DFT results

Calculations on monoclinic ordered GaTe0.25S0.75 (Pm) (sheared by +2.25% between the [100] and [010] axes) with LC-ωPBE yield a calculated direct gap E_g,dir of 6.676 eV. Calculations on the Mössbauer hyperfine parameters of 193Ir in cubic Nb6IrSb (Pm-3) with DFT (r2SCAN) yield an Ir Mössbauer isomer shift with respect to iridium metal of 1.46 mm/s and a ΔE_Q(Ir) of 0.00 mm/s. With r2SCAN+rVV10, we obtain for monoclinic ordered SrTe0.75Se0.25(121) (P2/c) (Sr4Te3Se-terminated, with Sr4Te3Se beneath, from the bulk band edges) a conduction band minimum below the vacuum level of 2.5 eV. With hybrid DFT (HSE06), we obtain for hexagonal Ag12Al5In (P-62m) a calculated energy gap of 0.0 eV. With hybrid DFT (HSE06), we obtain for tetragonal InGa2Bi3 (I-4m2) (same cell size and shape as InGa2Sb3) a density of electronic states g(E) within roughly 0.2 eV on either side of the Fermi level of 0.016 states/eV per atom. Calculations on trigonal Cu2Ag7 (P-31m) (external pressure of 3 GPa) with DFT-PBEsol yield a density of electronic states g(E) within roughly 0.2 eV on either side of the Fermi level of 0.237 states/eV per atom. Calculations on Mg2PtAu4 (I4/mmm) with DFT (r2SCAN) yield a mean Bader basin volume V_Bader of Mg of 5.9 Å3, a mean Bader basin volume V_Bader of Pt of 21.2 Å3 and a mean Bader basin volume V_Bader of Au of 23.6 Å3. Calculations on rhombohedral NaBe4Bi3 (R-3m) with SCAN (remark: doubtful: it includes the strain energy of another functional's geometry) yield an enthalpy of formation of 0.3 eV atom⁻¹. Calculations on trigonal KMnFeCl6 (P312) with r2SCAN+U+rVV10 yield a number of 3p electrons per potassium atom in filled states of 6.0, an occupied K 3p band center relative to the valence band maximum of -11.94 eV, a number of 3d electrons per manganese atom in filled states of 5.2, an occupied Mn 3d band center relative to the valence band maximum of -2.65 eV, a number of 3d electrons per iron atom in filled states of 5.8 and an occupied Fe 3d band center relative to the valence band maximum of -6.50 eV. With DFT (r2SCAN), we obtain for monoclinic Sr21B6N20 (Pm) an enthalpy of formation of -1.0 eV atom⁻¹. Calculations on holes in Ba3Hf2Se7 (I4/mmm) with HSE06+SOC yield a maximum S²σ/τ at 300 K for abs(S) ≥ 100 μV/K of 4.6 ×10¹⁰ W/(m K² s). Calculations on monoclinic In4P6N12S (Cm) with DFT (r2SCAN) yield a hole effective mass at 18° from the a axis of 1.1 m_0, a hole effective mass at 18 degrees from the direction perpendicular to the ab plane of 2.1 m_0 and a b-axis hole mass m_h,b of 4.4 m_0. With DFT (r2SCAN), we obtain for CaRhZnGa2 (I-4m2) a main component V_zz of the EFG tensor at Zn of 1.65 ×10²¹ V/m², an EFG asymmetry parameter η at the Zn site of 0.00, a magnitude of e²qQ/h at the Zn site of 4.88 MHz, a position of the highest-frequency peak in the zinc NQR spectrum of 1.46 MHz, a main component V_zz of the EFG tensor at Ga of -4.07 ×10²¹ V/m² and an EFG asymmetry parameter η at the Ga site of 0.64. With PET-MAD-S 1.6 (machine-learned potential), we obtain for tetragonal CuGa3P2Te2 (P-4m2) (remark: without LO-TO splitting) a highest optical phonon frequency at Γ of 349 cm⁻¹. With DFT (r2SCAN), we obtain for tetragonal LaAc4N5 (I4) an atomic volume of 21 Å³/atom. Calculations on monoclinic NiFeV4O12 (C2) with r2SCAN+U yield a main component V_zz of the EFG tensor at Ni of 2.12 ×10²¹ V/m², an EFG asymmetry parameter η at the Ni site of 0.08, a magnitude of e²qQ/h at the Ni site of 8.29 MHz, a position of the highest-frequency peak in the nickel NQR spectrum of 4.15 MHz, a main component V_zz of the EFG tensor at Fe of 18.8 ×10²¹ V/m² and an EFG asymmetry parameter η at the Fe site of 0.34. Calculations on tetragonal LaIrAs (I41md) (uniaxial [100] strain of -1.5%) with DFT-PBEsol (remark: doubtful: the average over energy may be far from the value at the Fermi level itself, and can even change the other way) yield a density of electronic states g(E) within roughly 0.2 eV on either side of the Fermi level of 0.566 states/eV per atom. With DFT (r2SCAN), we obtain for monoclinic Ba6Ag3Ge5 (Cm) a N(E_F) of 0.29 per eV per atom. With DFT (r2SCAN), we obtain for trigonal Ba6Pd2Ag(10-10) (P-31m) (terminated by a half layer of Ba2Ag, with Ba2Pd beneath) a work function φ of 2.3 eV. Calculations on tetragonal SrSc3Zn2 (P4/mmm) with WC yield a calculated energy gap of 0.0 eV. With r2SCAN+rVV10, we obtain for Pnma GeS(100) on P42/mnm TiO2(101) an ideal work of separation (W_sep) of 0.37 J m⁻², a smallest cross-interface atomic separation of 2.78 Å and an interfacial dipole energy of 0.12 eV. Calculations on holes in Sr2CrN3 (P-1) with HSE06+SOC yield a max. power factor/τ (T = 300 K) of 15 ×10¹⁰ W/(m K² s), a max. power factor/τ (T = 600 K) of 16 ×10¹⁰ W/(m K² s) and a max. power factor/τ (T = 900 K) of 14 ×10¹⁰ W/(m K² s). Calculations on monoclinic K3PO3S (P21/m) with DFT (r2SCAN) yield an atomic volume of 19 Å³/atom. Calculations on tetragonal Ni2PdGa2 (P4/mbm) with DFT (r2SCAN) yield an interband part of Im ε(ω) at a photon energy of 0.5 eV of 43, an interband part of Im ε(ω) at a photon energy of 0.75 eV of 38, an interband part of Im ε(ω) at a photon energy of 1 eV of 36, an interband part of Im ε(ω) at a photon energy of 1.25 eV of 29, an interband part of Im ε(ω) at a photon energy of 1.5 eV of 19 and an interband part of Im ε(ω) at a photon energy of 2 eV of 12.